Calculated properties

PET-OMAD-S (machine-learned potential) predicts that Ag2Cu3InSn2 [Pm] has a unit cell volume of 139.7 Å³ and a number of atoms in the cell of 8.